Computed values

| compound | space group | functional | result |
|---|---|---|---|
| cotunnite-type calcium hydride | Pnma | vdW-DF-C09 | unit cell volume (Z = 4) 137.9 Å³; volume per atom 11.49 Å³ |
| Ta2Pd3 | Fmmm | HSE06 | unit cell volume 316.9 Å³; number of atoms in the cell 20; volume per atom 15.84 Å³ |